Calculated properties

| compound | theory | spin moment at the V site [Bohr magnetons] |
|---|---|---|
| MoPt2-type VPt2 | r2SCAN | 1.12 |